Computed values

r²SCAN + SOC predicts that IrFe8Zr3 (#160) has a magnetic anisotropy constant K of 3.37 MJ/m³, an anisotropy energy E_ani of 0.45 meV per magnetic atom, an anisotropy field of 7.0 T, a hardness parameter κ of 1.70, an upper limit of the energy product of 292 kJ/m³ and a magnetization due to electron spin of 1.21 T.

r²SCAN gives Sn2VNb3C2 (#156) a shear modulus of elasticity of 77.3 GPa, a Young modulus of 198 GPa, a Poisson ratio (ν) of 0.28, a calculated density of 8.00 g/cm³, a bulk modulus of elasticity of 149 GPa and a universal elastic anisotropy (AU) of 0.52.